Computed values

When orthorhombic TmPdGa (Pnma) is calculated with r²SCAN (remark: 4f moments left out), the magnetic moment is 0.00 μB per formula unit.